Computed values

According to r2SCAN+rVV10 with HSE06 band edges, Fm-3m Na2O(111) on Pmmm KAuO2(011) has a valence band offset of Na2O with respect to KAuO2 of 1.19 eV and a conduction band offset of Na2O with respect to KAuO2 of 1.88 eV.
According to r2SCAN meta-GGA, NpTl2RbF8 (space group I-4m2) has an in-plane (ab) hole effective mass of 4.5 m_e and a mh* along c of 7.5 m_e.
According to r2SCAN meta-GGA, Rh3Ta2 (space group Fdd2) has a CIE 1976 lightness of 80, a color coordinate a* of 0.00, a b* coordinate in CIELAB colour space of 3 and a CIELAB chroma C* of 3.
At the r2SCAN+rVV10 level, RbNaTaBr6 (space group P-31c) shows a number of 4p electrons per rubidium atom in filled states of 6.0, a VBM-referenced center of mass of the occupied Rb 4p partial DOS of -11.42 eV, a number of 5d electrons per tantalum atom in filled states of 3.4, a number of 4p electrons per bromine atom in filled states of 5.5 and a VBM-referenced center of mass of the occupied Br 4p partial DOS of -3.69 eV.
At the r2SCAN meta-GGA level, AgRh2Mg8 (space group C2/m) shows a formation energy from the elements of -0.28 eV atom⁻¹.
At the r2SCAN meta-GGA level, the (111) surface of SiO2 (space group Fd-3m) (ending in half a plane of O over Si, from the bulk band edges) shows a surface ionization energy of 10.47 eV. As measured, SiO2 (amorphous) has a surface ionisation energy of 9.4 eV.
According to r2SCAN meta-GGA, CaPd4P2 (space group P42/mnm) has a CIE 1976 lightness of 79, a color coordinate a* of 1, a b* coordinate in CIELAB colour space of 7 and a CIELAB chroma C* of 7.
At the r2SCAN+U level, LiMnF4·H2O (space group Pnma) shows a √⟨u_a²⟩ of Li at 298 K of 0.115 angstrom, a u_rms(Li) along b at 298 K of 0.138 angstrom, an rms displacement of Li along c at 298 K of 0.141 angstrom, a √⟨u_a²⟩ of Mn at 298 K of 0.082 angstrom, a u_rms(Mn) along b at 298 K of 0.079 angstrom and an rms displacement of Mn along c at 298 K of 0.082 angstrom.
According to r2SCAN meta-GGA, ZnTiHf2 (space group P4/mmm) has a formation energy from the elements of -0.10 eV atom⁻¹.
According to HSE12s, the (100) ordered In0.6Al0.4Sb surface (space group I-4m2) (d_slab = 9.0 Å) has a computed E_gap of 1.20 eV.
At the r2SCAN+U level, CsTlUBr6 (space group P-31c) shows a volume per atom of 46.2 Å^3/atom.
At the HSE06 hybrid DFT level, InRu2P (space group Pmmn) shows a computed SOC-corrected band gap of 0.00 eV.